r2SCAN+rVV10 predicts that orthorhombic CsBi2ClF6 in Amm2, no. 38 has a conventional cell volume of 364.0 Å³, a number of atoms in the cell of 20 and a volume per atom of 18.20 Å³.
DFT (r2SCAN) gives monoclinic Ni3AlSn in Pm, no. 6 a unit cell volume (Z = 4) of 269.6 Å³.
revPBE+D3 predicts that monoclinic barium orthotitanate in P21/c, no. 14 has a cell volume V of 497.6 Å³ and a number of formula units Z of 4.
vdW-DF-C09 gives CF4 in C2/c a cell volume of 229.6 Å³ and a number of formula units Z of 4.
DFT-PBEsol gives Sr4As2ClBr in P-1 a unit cell volume of 489.6 Å³ and a number of formula units Z of 2.
PET-OMat-S+D3(BJ) (machine-learned potential) predicts that rhombohedral Na2PtO6 in R-3, no. 148 has a unit-cell volume (hexagonal axes) of 308.3 Å³ and a number of atoms in the cell of 27.
DFT-PBE gives CaCu2O3 in Pmmn a unit cell volume of 153.0 Å³ and a number of formula units Z of 2.
PET-OMAD-S (machine-learned potential) predicts that Ba2BiBr in R-3m has a unit cell volume (hexagonal axes) of 500.3 Å³ and a number of formula units Z of 3.
DFT (r2SCAN) predicts that orthorhombic Sc2HfZn2 in Cmcm, no. 63 has a unit cell volume of 383.0 Å³ and a number of atoms in the cell of 20.
DFT-PBEsol predicts that rhombohedral Ga3Al2Sb5 in R3m, no. 160 has a volume of the conventional unit cell (hexagonal axes, 30 atoms) of 864.1 Å³ and a volume per atom of 28.80 Å³.
r2SCAN+D4 gives triclinic B4H4S6 in P-1, no. 2 a cell volume (28 atoms) of 481.9 Å³.
DFT-PBEsol predicts that rhombohedral Be3Ti in R-3m, no. 166 has a cell volume V (hexagonal axes) of 360.9 Å³ and a number of atoms in the cell of 36.
hybrid DFT (HSE06) gives LaO2 in Amm2 a unit cell volume (Z = 4) of 185.4 Å³.
vdW-DF-C09 gives rhombohedral Li4RhAg3 in R-3m, no. 166 a cell volume (hexagonal axes, Z = 3) of 336.9 Å³.
DFT-PBE gives rock-salt SrS in Fm-3m a cell volume (8 atoms) of 223.3 Å³.
rVV10 gives monoclinic Mo2Re2S7Te in Pm, no. 6 a cell volume of 231.6 Å³ and a number of atoms in the cell of 12.